| compound | symmetry | method | result |
|---|---|---|---|
| EuCu2Si2 | I4/mmm | r2SCAN | Si 3p orbital occupancy per atom 3.1; band center ε_3p − EF of occupied Si states -3.20 eV |
| V6PtGe | Pm-3 | r2SCAN | V 3d orbital occupancy per atom 4.0; band center ε_3d − EF of occupied V states -1.77 eV; Pt 5d orbital occupancy per atom 8.7; band center ε_5d − EF of occupied Pt states -4.91 eV; Ge 4s orbital occupancy per atom 1.4; band center ε_4s − EF of occupied Ge states -9.86 eV |